With DFT (PBE), we obtain for KYTi2O6 in Amm2 a cell volume V of 242.7 Å³, a number of atoms in the cell of 20 and a volume per atom of 12.14 Å³. With rev-vdW-DF2, we obtain for hexagonal PtIr$_2$Cu$_3$ in #187 a volume of the conventional unit cell (Z = 1) of 81.11 Å³. With r2SCAN meta-GGA, we obtain for Au2ZnIn2Se4S in Cm (remark: doubtful: this method may have relaxed the cell to another structure than the given one) a unit cell volume (Z = 2) of 519.5 Å³. Calculations on Sc9Al in Amm2 with r2SCAN meta-GGA yield a unit-cell volume (Z = 2) of 477.2 Å³.